Computed values

Crystal & Space group & Theory & Result \\
\hline
Li4In3AlGe4 & P-43m & r2SCAN+rVV10 & formation energy -0.3 eV per atom \\
K2Pt(H2O2)(CN)4 & C2/c & DFT (r2SCAN) & elastic constant (C46) -1.2 GPa \\